Computed values

| compound | symmetry | method | electric field gradient Vzz at Na [×10²¹ V/m²] | Na-site field-gradient asymmetry parameter | absolute value of the nuclear quadrupole coupling constant of sodium [MHz] | frequency of the uppermost Na NQR line [MHz] | electric field gradient Vzz at Ta [×10²¹ V/m²] | Ta-site field-gradient asymmetry parameter |
|---|---|---|---|---|---|---|---|---|
| NaTaS2 | P63/mmc, #194 | DFT-r2SCAN | -0.98 | 0.00 | 2.48 | 1.24 | -7.70 | 0.00 |